DFT results

Sc₆ZrIn₅ (Immm); DFT-r2SCAN; distance to the convex hull: 51 meV/atom; cohesive energy: 3.94 eV atom⁻¹; electronic density of states at the Fermi level N(E_F): 0.76 per eV per atom; γ_band: 21.5 mJ/(mol K²); theoretical density: 5.71 g/cc
Ca₄AgCd₃ (R-3m); DFT-r2SCAN; distance to the convex hull: 15 meV/atom; cohesive energy: 2.14 eV atom⁻¹; electronic density of states at the Fermi level N(E_F): 0.49 per eV per atom; γ_band: 9.28 mJ/(mol K²); theoretical density: 4.64 g/cc
Y₄Rh₃Ir (P4/mmm); DFT-r2SCAN; distance to the convex hull: 0.0 meV/atom; cohesive energy: 5.87 eV atom⁻¹; electronic density of states at the Fermi level N(E_F): 0.35 per eV per atom; γ_band: 6.64 mJ/(mol K²); theoretical density: 8.92 g/cc; ΔH_f (incl. SOC): -0.873 eV atom⁻¹
PdCu₇ (Fm-3m); DFT-r2SCAN; distance to the convex hull: 6 meV/atom; cohesive energy: 3.97 eV atom⁻¹; electronic density of states at the Fermi level N(E_F): 0.26 per eV per atom; γ_band: 4.80 mJ/(mol K²); theoretical density: 9.57 g/cc
VCrPd14 (P4/mmm); DFT-r2SCAN; distance to the convex hull: 11 meV/atom; cohesive energy: 4.23 eV atom⁻¹; electronic density of states at the Fermi level N(E_F): 1.23 per eV per atom; γ_band: 46.4 mJ/(mol K²); theoretical density: 11.22 g/cc
Co₂Ta₉S₆ (P-62m); DFT-r2SCAN; distance to the convex hull: 0.0 meV/atom; cohesive energy: 6.64 eV atom⁻¹; electronic density of states at the Fermi level N(E_F): 0.39 per eV per atom; γ_band: 15.8 mJ/(mol K²); theoretical density: 10.63 g/cc; ΔH_f (incl. SOC): -0.828 eV atom⁻¹
Ca₂La₃Pd₂ (C2/m); DFT-r2SCAN; distance to the convex hull: 36 meV/atom; cohesive energy: 3.92 eV atom⁻¹; electronic density of states at the Fermi level N(E_F): 0.73 per eV per atom; γ_band: 12.04 mJ/(mol K²); theoretical density: 5.28 g/cc
CaPd4In6 (I-42m); DFT-r2SCAN; distance to the convex hull: 45 meV/atom; cohesive energy: 3.56 eV atom⁻¹; electronic density of states at the Fermi level N(E_F): 0.52 per eV per atom; γ_band: 13.3 mJ/(mol K²); theoretical density: 7.88 g/cc
YCuZnGe₂ (I-4m2); DFT-r2SCAN; distance to the convex hull: 68 meV/atom; cohesive energy: 3.90 eV atom⁻¹; electronic density of states at the Fermi level N(E_F): 0.48 per eV per atom; γ_band: 5.70 mJ/(mol K²); theoretical density: 6.89 g/cc
Sc₂PtSi (Amm2); DFT-r2SCAN; distance to the convex hull: 12 meV/atom; cohesive energy: 5.69 eV atom⁻¹; electronic density of states at the Fermi level N(E_F): 0.45 per eV per atom; γ_band: 4.28 mJ/(mol K²); theoretical density: 6.99 g/cc; ΔH_f (incl. SOC): -1.085 eV atom⁻¹
Co2Ni3Pt (R-3m); DFT-r2SCAN; distance to the convex hull: 35 meV/atom; cohesive energy: 4.89 eV atom⁻¹; electronic density of states at the Fermi level N(E_F): 0.98 per eV per atom; γ_band: 13.92 mJ/(mol K²); theoretical density: 11.73 g/cc; ΔH_f (incl. SOC): -0.043 eV atom⁻¹
CrMnP (P-62m); DFT-r2SCAN; distance to the convex hull: 0.0 meV/atom; cohesive energy: 3.85 eV atom⁻¹; electronic density of states at the Fermi level N(E_F): 0.61 per eV per atom; γ_band: 4.32 mJ/(mol K²); theoretical density: 5.83 g/cc
V₃Ni₁₂Ga (P4/mmm); DFT-r2SCAN; distance to the convex hull: 34 meV/atom; cohesive energy: 4.76 eV atom⁻¹; electronic density of states at the Fermi level N(E_F): 0.78 per eV per atom; γ_band: 29.4 mJ/(mol K²); theoretical density: 8.79 g/cc
Ti₂Nb (I4/mmm); DFT-r2SCAN; distance to the convex hull: 65 meV/atom; cohesive energy: 5.20 eV atom⁻¹; electronic density of states at the Fermi level N(E_F): 1.17 per eV per atom; γ_band: 8.28 mJ/(mol K²); theoretical density: 5.89 g/cc
SrMgAu4Al2 (R-3m); DFT-r2SCAN; distance to the convex hull: 106 meV/atom; cohesive energy: 3.62 eV atom⁻¹; electronic density of states at the Fermi level N(E_F): 0.31 per eV per atom; γ_band: 5.84 mJ/(mol K²); theoretical density: 9.85 g/cc; ΔH_f (incl. SOC): -0.583 eV atom⁻¹
Ba₃Sb₂F (Cmcm); r2SCAN+rVV10; distance to the convex hull: 65 meV/atom; cohesive energy: 4.17 eV atom⁻¹; electronic density of states at the Fermi level N(E_F): 0.27 per eV per atom; γ_band: 3.84 mJ/(mol K²); theoretical density: 5.43 g/cc; ΔH_f (incl. SOC): -1.981 eV atom⁻¹